First-principles data

crystal & symmetry & theory & result \\
\hline
Ag₂PdSn & Pm & MACE-MPA-0 (machine-learned potential) & volume of the unit cell 146.6 Å³; number of formula units Z 2 \\
Al₇Si & P4/mmm & PET-OMat-S (machine-learned potential) & cell volume V 129.2 Å³; number of formula units Z 1; volume per atom 16.15 Å³ \\